| crystal | space group | case | theory | result |
|---|---|---|---|---|
| Eu$_{2}$VMoO$_{8}$ | I$\bar{4}$ | - | r²SCAN | closest V–O contact distance 1.73 angstrom; closest Mo–O contact distance 1.77 angstrom; closest Eu–O contact distance 2.46 angstrom |
| FeCo2Ni2 | R-3m | (10-11) surface, 8.5 Å film | GGA-PBEsol | DOS near E$_{F}$ (about ±0.2 eV) 1.043 states/eV per atom; near-E$_{F}$ spin polarization -67.78 %; highest spin magnetic moment among all atomic sites 2.757 μB |